Simulation summary

Formula	Space group	Functional	Remark	Unit cell volume (Z = 2) [Å³]	Volume per atom [Å³]
KLaTi$_{2}$O$_{6}$	Amm2, #38	LDA	doubtful	229.7	11.49